Calculated properties

Ba3Ag2 (R-3)
functional: MACE-MPA-0 (machine-learned potential)
unit cell volume (hexagonal axes, Z = 9): 1872 Å³
volume per atom: 41.59 Å³

Pt (Fm-3m)
functional: LDA
volume of the conventional unit cell (4 atoms): 58.84 Å³

MgPbSn2Te4 (Cmmm)
functional: GAM
cell volume V (16 atoms): 554.7 Å³

U2Zr (P6/mmm)
functional: HSE06
unit cell volume: 61.39 Å³
number of formula units Z: 1

Cd7S4Te2Se (Imm2)
functional: PBEsol
volume of the conventional unit cell (28 atoms): 773.0 Å³

KGaGeSeS3 (P1)
functional: PBEsol+D3(BJ)
cell volume (7 atoms): 175.0 Å³

HfSn2 (I4/mcm)
functional: PET-OMat-S (machine-learned potential)
conventional cell volume (Z = 4): 301.5 Å³

CdB2GeO6 (R-3)
functional: r2SCAN
volume of the conventional unit cell (hexagonal axes): 290.8 Å³
number of formula units Z: 3

Ni5Ge3 (C2/c)
functional: r2SCAN
unit cell volume: 387.5 Å³
number of formula units Z: 4

UWO6 (P2_1/c)
functional: r2SCAN+U
unit cell volume (Z = 4): 529.0 Å³

Tl3GaBr6 (Cmc2_1)
functional: r2SCAN+rVV10
unit cell volume: 1461 Å³
number of formula units Z: 4

Ga5InAs6 (P3m1)
functional: PET-MAD-S 1.6 (machine-learned potential)
unit-cell volume (Z = 1): 285.1 Å³
volume per atom: 23.75 Å³

Sr2LaNbO6 (P4/mmm)
functional: PBEsol
unit-cell volume: 158.2 Å³
number of formula units Z: 1

C7H3F2N (P21/m)
functional: PET-OMat-S+D3(BJ) (machine-learned potential)
conventional cell volume (26 atoms): 307.4 Å³

Tl2HfSnSe4 (C2/c)
functional: r2SCAN+rVV10
cell volume V (Z = 4): 877.1 Å³

smithsonite (zinc carbonate) (R-3c)
functional: PBE
unit-cell volume (hexagonal axes, 30 atoms): 293.0 Å³